Calculated properties

crystal & space group & functional & result \\
\hline
SrSnTe2 & #166 & r2SCAN+rVV10 & single-axis rms displacement u_rms (Sr, 298 K) 0.112 angstrom; single-axis rms displacement u_rms (Sn, 298 K) 0.138 angstrom; single-axis rms displacement u_rms (Te, 298 K) 0.109 angstrom \\
Fe5AlB4 & Pmmm & r2SCAN meta-GGA & mass per unit volume 6.44 g cm⁻³; energy relative to competing phases 19 meV atom⁻¹; cohesive energy per atom 5.44 eV/atom; DOS at E_F 0.33 per eV per atom \\